| Crystal | Space group | Functional | Harmonic average of the effective mass of holes over crystal directions [mₑ] |
|---|---|---|---|
| Na2TlInBr4 | P2/m | DFT (LDA) | 0.653 |